Simulation summary

## C15H10BrClO (P-1)
r2SCAN+rVV10 shifted to the HSE06 gap results
direct absorption edge (α = 10 μm⁻¹): 3.12 eV
coefficient of direct absorption for 589 nm light: 0.00 per μm
photovoltaic efficiency limit of a 0.5 μm film from direct optical transitions: 4.3 %

## cubic Li3PaTi4O12 (Im-3)
r2SCAN shifted to the HSE06 gap results
direct absorption edge (α = 10 μm⁻¹): 3.81 eV
coefficient of direct absorption for 589 nm light: 0.00 per μm
photovoltaic efficiency limit of a 0.5 μm film from direct optical transitions: 1.4 %

## cubic Fr2SiCl6 (Fm-3m)
r2SCAN+rVV10 shifted to the HSE06 gap results
direct absorption edge (α = 10 μm⁻¹): 7.94 eV
coefficient of direct absorption for 589 nm light: 0.00 per μm
photovoltaic efficiency limit of a 0.5 μm film from direct optical transitions: 0.0 %

## cubic silica (I-43m)
r2SCAN shifted to the HSE06 gap results
direct absorption edge (α = 10 μm⁻¹): 9.56 eV
coefficient of direct absorption for 589 nm light: 0.00 per μm
photovoltaic efficiency limit of a 0.5 μm film from direct optical transitions: 0.0 %

## monoclinic CsRb2ZrCl8 (P2/m)
r2SCAN+rVV10 shifted to the HSE06 gap results
direct absorption edge (α = 10 μm⁻¹): 1.82 eV
photovoltaic efficiency limit of a 0.5 μm film from direct optical transitions: 25.0 %

## monoclinic HgNbBr6 (C2/m)
r2SCAN+rVV10 shifted to the HSE06 gap results
direct absorption edge (α = 10 μm⁻¹): 2.06 eV
photovoltaic efficiency limit of a 0.5 μm film from direct optical transitions: 19.0 %

## cubic K4CdNp3O12 (Im-3m)
r2SCAN shifted to the HSE06 gap results
direct absorption edge (α = 10 μm⁻¹): 4.48 eV
coefficient of direct absorption for 589 nm light: 0.00 per μm
photovoltaic efficiency limit of a 0.5 μm film from direct optical transitions: 0.0 %

## cubic silicon dicarbodiimide (Pn-3m)
r2SCAN shifted to the HSE06 gap results
direct absorption edge (α = 10 μm⁻¹): 5.70 eV
coefficient of direct absorption for 589 nm light: 0.00 per μm
photovoltaic efficiency limit of a 0.5 μm film from direct optical transitions: 0.0 %

## cubic La(BH4)3 (Fm-3c)
r2SCAN shifted to the HSE06 gap results
direct absorption edge (α = 10 μm⁻¹): 6.15 eV
coefficient of direct absorption for 589 nm light: 0.00 per μm
photovoltaic efficiency limit of a 0.5 μm film from direct optical transitions: 0.0 %

## triclinic KAg2NpCl8 (P-1)
r2SCAN+rVV10 shifted to the HSE06 gap results
direct absorption edge (α = 10 μm⁻¹): 0.33 eV
coefficient of direct absorption for 589 nm light: 4.5 per μm

## monoclinic Na3Cd2TcO6 (C2/m)
r2SCAN shifted to the HSE06 gap results
direct absorption edge (α = 10 μm⁻¹): 1.73 eV
photovoltaic efficiency limit of a 0.5 μm film from direct optical transitions: 19.9 %

## trigonal CsHgNbCl6 (P312)
r2SCAN+rVV10 shifted to the HSE06 gap results
direct absorption edge (α = 10 μm⁻¹): 1.64 eV
photovoltaic efficiency limit of a 0.5 μm film from direct optical transitions: 17.7 %

## Li10B14O25Cl2 (F23)
r2SCAN shifted to the HSE06 gap results
direct absorption edge (α = 10 μm⁻¹): 9.23 eV
coefficient of direct absorption for 589 nm light: 0.00 per μm
photovoltaic efficiency limit of a 0.5 μm film from direct optical transitions: 0.0 %

## cubic Rb2UHfO6 (Fm-3m)
r2SCAN shifted to the HSE06 gap results
direct absorption edge (α = 10 μm⁻¹): 4.36 eV
coefficient of direct absorption for 589 nm light: 0.00 per μm
photovoltaic efficiency limit of a 0.5 μm film from direct optical transitions: 0.1 %

## cubic Sr7CaTi8O24 (Pm-3m)
r2SCAN shifted to the HSE06 gap results
direct absorption edge (α = 10 μm⁻¹): 4.07 eV
coefficient of direct absorption for 589 nm light: 0.00 per μm
photovoltaic efficiency limit of a 0.5 μm film from direct optical transitions: 0.4 %

## cubic Tl6MnBr8 (Fm-3m)
r2SCAN+U+rVV10 shifted to the HSE06 gap results
direct absorption edge (α = 10 μm⁻¹): 3.86 eV
coefficient of direct absorption for 589 nm light: 0.00 per μm
photovoltaic efficiency limit of a 0.5 μm film from direct optical transitions: 3.5 %